DFT results

Calculations on cubic Sr3Pd20Si6 [Fm-3m, no. 225] with r2SCAN yield a V/N of 16.2 Å³/atom.